- AgSnAsSe3 in P21/m: r2SCAN+rVV10 hull distance 97 meV/atom, cohesive energy (E_coh) 3.15 eV/atom, mass density 6.19 g/cm^3, SOC-corrected formation energy -0.175 eV/atom
- rhombohedral SrY2Al9 in R-3m: r²SCAN minimum Al–Al interatomic distance 2.73 Å, first-neighbor distance r(Y–Al) 3.21 Å, first-neighbor distance r(Sr–Al) 3.26 Å
- orthorhombic RbCsAuBi in Ama2: HSE06 lowest zone-centre optic mode frequency (negative when imaginary) 24.51 cm-1
- InF3 in R-3c: HSEsol calculated band gap Eg 6.37 eV [experiment: band gap = 8.2 eV]
- orthorhombic Ta3AlC in Cmcm: r²SCAN bulk modulus B0 220 GPa
- monoclinic Sr2PtIn2 in C2/m: r²SCAN Sr 4d contribution to N(EF) in states per eV per Sr atom 0.43, Pt 5d contribution to N(EF) in states per eV per Pt atom 0.22, In 5s contribution to N(EF) in states per eV per In atom 0.040, In 5p contribution to N(EF) in states per eV per In atom 0.68
- cubic NaCl(100) grown on tetragonal AlInP2(001) [zincblende (100)]: r2SCAN+rVV10 ideal work of separation (W_sep) 0.53 J m⁻², shortest interatomic distance across the interface 2.94 Å, interface dipole -1.29 eV
- amorphous Zn66Si22Ga12 oxide: r2SCAN with HSE06's shift (remark: a learned potential made the glass) RI at 633 nm 1.823
- tetragonal Sc7BiO4Te8 in I4mm: r²SCAN mass density 5.643 g/cm^3, mean NN distance 2.528 Å, length of lattice vector a 5.619 Å, length of lattice vector c 29.99 Å, avg. 1NN shell distance (Te site) 2.910 Å
- Cu2RhBr6 in C2/m: r2SCAN+U+rVV10 Vzz(Cu) -5.95 ×10²¹ V/m², electric field gradient asymmetry η at the copper nucleus 0.01, Cu quadrupolar coupling constant CQ (absolute value) 31.7 MHz, highest Cu NQR frequency 15.8 MHz, Vzz(Rh) -2.83 ×10²¹ V/m², electric field gradient asymmetry η at the rhodium nucleus 0.54
- orthorhombic TiV2C2 in Immm: PET-MAD-S 1.6 (machine-learned potential) G_VRH 120.6 GPa, Hill Young's modulus EH 299.9 GPa, ν_VRH 0.244, vL (polycrystal) 8.258 km s⁻¹, S-wave velocity of the polycrystalline material 4.807 km s⁻¹, Debye temperature ΘD from the average sound velocity 712.6 K
- hexagonal Sc3PtGa3Ge2 in P-62m: r²SCAN number of 3d electrons per scandium atom in filled states 1.9, centroid of the occupied Sc 3d PDOS (EF = 0) -2.53 eV, number of 5d electrons per platinum atom in filled states 8.9, centroid of the occupied Pt 5d PDOS (EF = 0) -4.69 eV, number of 4s electrons per gallium atom in filled states 1.1, centroid of the occupied Ga 4s PDOS (EF = 0) -7.80 eV
- orthorhombic Ca2Pt2Cu in Immm: r²SCAN DOS at EF with SOC 0.34 per eV per atom, E_coh (SOC) 4.47 eV/atom
- ZrO2 in P42/nmc, interstitial Cu: DD-RSH-CAM (remark: further charges may be stable) ZPL for capture of a valence-band hole (initial charge state +1) 3.61 eV, E_rel (h⁺ capture at q = +1) 1.47 eV, mean phonon energy ħω for hole capture at q = +1 54 meV, Huang–Rhys factor (lower bound) for hole capture in the +1 charge state 27.0, classical barrier height Eb for nonradiative h⁺ capture at q = +1 0.78 eV, PL peak position for radiative hole capture by the +1 charge state 2.14 eV
- tetragonal Dy2InGe2 in P4/mbm: r²SCAN mass density 8.63 g/cm^3, decomposition energy ΔEd (compound minus competing phases) -1 meV/atom, electronic density of states at the Fermi level N(EF) 0.44 per eV per atom
- hexagonal C(0001) grown on hexagonal AlN(10-10): r2SCAN+rVV10 (remark: this method failed a lab check: work of separation) ideal work of separation (W_sep) 0.408 J m⁻²
- orthorhombic CuSnSbS4 in Imma: r²SCAN calculated band gap with SOC 0.00 eV
- NbCrB3 in Cmcm: r²SCAN elastic stiffness constant C11 459 GPa, elastic stiffness constant C12 132 GPa, elastic stiffness constant C13 129 GPa, elastic stiffness constant C22 544 GPa, elastic stiffness constant C23 69.8 GPa, elastic stiffness constant C33 585 GPa
- tetragonal LaPd6Au in P4/mmm: r²SCAN ε1 at 633 nm 1.9, Im(ε) at 633 nm 16
- rhombohedral Na8Si7O18 in R-3m: HSE06 calculated direct gap Eg^dir 6.65 eV
- monoclinic C8H12ClNO2 in Cc: r2SCAN+rVV10 number of 2p electrons per nitrogen atom in filled states 4.0, mean energy of the filled nitrogen 2p states measured from the valence band edge -6.94 eV, number of 3p electrons per chlorine atom in filled states 5.7, mean energy of the filled chlorine 3p states measured from the valence band edge -0.57 eV
- monoclinic Ge2Si2O7 in C2: r²SCAN mean atomic volume 10.7 Å^3/atom
- hexagonal Au5Zn3In in P63/mcm: r²SCAN Im ε_inter at ħω = 0.5 eV 112, Im ε_inter at ħω = 0.75 eV 82, Im ε_inter at ħω = 1 eV 60, Im ε_inter at ħω = 1.25 eV 38, Im ε_inter at ħω = 1.5 eV 19, Im ε_inter at ħω = 2 eV 15
- orthorhombic LiBr·H2O in Cmcm: r²SCAN vibrational Helmholtz free energy at 50 K 150 meV/atom, vibrational Helmholtz free energy at 100 K 147 meV/atom, vibrational Helmholtz free energy at 200 K 135 meV/atom, vibrational Helmholtz free energy at 298 K 116 meV/atom, vibrational Helmholtz free energy at 600 K 27 meV/atom, vibrational Helmholtz free energy at 1000 K -137 meV/atom